- vanadium ditelluride (P-6m2, #187): rev-vdW-DF2 (remark: other calculations of this phase find no net moment) net magnetic moment 0.90 μB per formula unit
- La5MgAl4 (P4/mmm, #123): r2SCAN meta-GGA net magnetic moment 0.31 μB per formula unit
- Ti4MoSi3 (I4/mcm): r2SCAN meta-GGA net magnetic moment 0.00 μB per formula unit
- Ba3Sn3Bi4 (P2/m): r2SCAN meta-GGA net magnetic moment 0.00 μB per formula unit